Calculated properties

Compound & Symmetry & Theory & Result \\
\hline
BaBr2·H2O & Pnma, no. 62 & r2SCAN & m*_DOS (electrons) 0.36 m_0; effective density of states in the conduction band at 300 K 5.4e+18 per cm³; energy separation between the two lowest conduction bands 0.07 eV; valence-band hole effective mass 1.9 m_0; hole density-of-states effective mass 2.0 m_0; effective density of states for holes at T = 300 K 7.1e+19 per cm³ \\
Y2BaS4 & Pnma, no. 62 & r2SCAN+rVV10 & m*_DOS (electrons) 0.60 m_0; effective density of states in the conduction band at 300 K 1.2e+19 per cm³; energy separation between the two lowest conduction bands 0.26 eV; valence-band hole effective mass 1.0 m_0; hole density-of-states effective mass 1.4 m_0; effective density of states for holes at T = 300 K 4.1e+19 per cm³ \\
PuNpAc2N6 & P2_1/c, no. 14 & r2SCAN & m*_DOS (electrons) 2.2 m_0; effective density of states in the conduction band at 300 K 8e+19 per cm³; splitting between the lowest CB and the next like-spin CB 0.11 eV; ΔE from CBM to opposite-spin CBM 0.42 eV; valence-band hole effective mass 4.0 m_0; hole density-of-states effective mass 3.9 m_0 \\
In2BP3O12 & P6_3/m, no. 176 & r2SCAN & m*_DOS (electrons) 0.57 m_0; effective density of states in the conduction band at 300 K 1.1e+19 per cm³; energy separation between the two lowest conduction bands 1.32 eV; valence-band hole effective mass 12 m_0; hole density-of-states effective mass 12 m_0; effective density of states for holes at T = 300 K 1.1e+21 per cm³ \\
ZrNp3Na3S8 & R-3m, no. 166 & r2SCAN & m*_DOS (electrons) 0.32 m_0; effective density of states in the conduction band at 300 K 4.5e+18 per cm³; splitting between the lowest CB and the next like-spin CB 0.18 eV; ΔE from CBM to opposite-spin CBM 0.38 eV; valence-band hole effective mass 1.1 m_0; hole density-of-states effective mass 2.6 m_0 \\
NaCsSbCl6 & P312, no. 149 & r2SCAN+rVV10 & m*_DOS (electrons) 8.5 m_0; effective density of states in the conduction band at 300 K 6.2e+20 per cm³; splitting between the lowest CB and the next like-spin CB 3.50 eV; hole density-of-states effective mass 20 m_0; effective density of states for holes at T = 300 K 2.2e+21 per cm³; VB1–VB2 splitting in the spin channel of the VBM 1.70 eV \\
NiMnP2O7 & C2 & r2SCAN+U & m*_DOS (electrons) 19 m_0; effective density of states in the conduction band at 300 K 2e+21 per cm³; splitting between the lowest CB and the next like-spin CB 0.04 eV; valence-band hole effective mass 16 m_0; hole density-of-states effective mass 15 m_0; effective density of states for holes at T = 300 K 1.4e+21 per cm³ \\
DyCaCsBr6 & P-31c, no. 163 & r2SCAN+rVV10 & m*_DOS (electrons) 12 m_0; effective density of states in the conduction band at 300 K 1.1e+21 per cm³; energy separation between the two lowest conduction bands 0.00 eV; valence-band hole effective mass 5.2 m_0; hole density-of-states effective mass 11 m_0; effective density of states for holes at T = 300 K 8.6e+20 per cm³ \\